First-principles data

K3RhF6 (C2/m)
functional: r²SCAN shifted to the HSE06 gap
photon energy at which the direct absorption coefficient reaches 1 μm⁻¹: 4.78 eV
computed onset–gap separation (E_onset − E_gap): 0.07 eV
photon energy at which the direct absorption coefficient reaches 10 μm⁻¹: 8.10 eV
α at 589 nm (direct transitions only): 0.00 per μm
ideal solar conversion efficiency of a 0.5 micron thick PV cell without phonon-assisted absorption: 0.0 %

Cs3BaPb2F9 (P-3m1)
functional: r²SCAN shifted to the HSE06 gap + SOC
photon energy at which the direct absorption coefficient reaches 1 μm⁻¹: 4.28 eV
computed onset–gap separation (E_onset − E_gap): 0.01 eV
photon energy at which the direct absorption coefficient reaches 10 μm⁻¹: 5.14 eV
α at 589 nm (direct transitions only): 0.00 per μm
ideal solar conversion efficiency of a 0.5 micron thick PV cell without phonon-assisted absorption: 0.0 %